Simulation summary

r2SCAN shifted to the HSE06 gap gives PaCa<sub>2</sub>Rb<sub>3</sub>O<sub>6</sub> (C2/m) a n(0) of 1.79, an electronic contribution to the dielectric constant of 3.19, a 589 nm refractive index of 1.81, a Δn(λ → ∞) of 0.039, a birefringence value (Δn) at λ = 589 nm of 0.041 and an Abbe coefficient of 46. r2SCAN predicts that Li/InGaAs<sub>2</sub>(110) has an interface energy per unit area of -3.18 J/m². HSE06+D3 gives a free-standing 2D crystal of SnZrSSe<sub>3</sub> (Pm) (2 layers) (remark: doubtful) a surface electron affinity (EA) of 5.17 eV. r2SCAN predicts that LaP<sub>3</sub>O<sub>9</sub>·3H<sub>2</sub>O (P-6) has a minimum hydrogen–oxygen bond distance d<sub>min</sub> of 0.97 Å, a minimum phosphorus–oxygen bond distance d<sub>min</sub> of 1.49 Å and a minimum lanthanum–oxygen bond distance d<sub>min</sub> of 2.54 Å. r2SCAN+rVV10 with HSE06 band edges gives a missing Tl atom (VTl) in DyTlSe<sub>2</sub> (R-3m) (in the growth that favours it most) a formation energy with the Fermi level at midgap of -0.62 eV. r2SCAN+rVV10 with HSE06 band edges predicts that an orthorhombic KNbO<sub>3</sub>(010)/cubic GaAs(110) junction has a VBO (KNbO<sub>3</sub> − GaAs) of -3.49 eV and a CBO (KNbO<sub>3</sub> − GaAs) of -1.50 eV. r2SCAN+rVV10 with HSE06 band edges gives Aea2 Si2CN4(100) on R3m GeTe(11-20) a VBO (Si<sub>2</sub>CN<sub>4</sub> − GeTe) of -2.12 eV and a CBO (Si<sub>2</sub>CN<sub>4</sub> − GeTe) of 2.94 eV. DD-RSH-CAM gives In2Hf2O7 (C2/m) (on the lattice of Ga2Hf2O7) a calculated E<sub>gap</sub> of 4.27 eV. r2SCAN predicts that Al<sub>5</sub>Cr (R-3c) has a volume of 14.8 A^3/atom. r2SCAN+rVV10 predicts that orthorhombic PdSe<sub>2</sub>(001) covered by cubic PtP<sub>2</sub>(100) has a work of separation of 0.95 J/m², a shortest interfacial contact distance of 2.40 Å and an interface dipole potential of 0.40 eV. HSE06 predicts that Tl<sub>5</sub>BrF<sub>4</sub> (C2/m) has a calculated minimum direct band gap of 2.71 eV, a calculated SOC-corrected band gap of 2.27 eV and a calculated minimum vertical band gap in the presence of SOC of 2.53 eV. r2SCAN+SOC predicts that p-type conduction in C<sub>4</sub>H<sub>6</sub>O<sub>6</sub>Zn (P2<sub>1</sub>/c) has a thermopower at 300 K for a doping level of 1e+18 cm⁻³ of 814 uV/K, a thermopower at 300 K for a doping level of 1e+19 cm⁻³ of 615 uV/K, a thermopower at 300 K for a doping level of 1e+20 cm⁻³ of 417 uV/K and a thermopower at 300 K for a doping level of 1e+21 cm⁻³ of 217 uV/K. revTPSS predicts that AlCdCuS<sub>3</sub> (Cm) has an electron effective mass m* of 0.18 m_e. r2SCAN predicts that Sn<sub>2</sub>Co<sub>20</sub>CrB<sub>6</sub> (Fm-3m) has a formation energy of -0.07 eV atom⁻¹. r2SCAN+rVV10 predicts that C<sub>6</sub>H<sub>6</sub>S<sub>6</sub> (P2<sub>1</sub>/c) has a hole effective mass at 2° from the a axis of 3.6 m_e, a hole eff. mass (b direction) of 3.7 m_e and a m* of holes at 2° from the normal to (001) of 29 m_e. r2SCAN predicts that Cu3In2Te2 (R-3m) has a DOS near E<sub>F</sub> (about ±0.2 eV) of 0.217 states/eV per atom.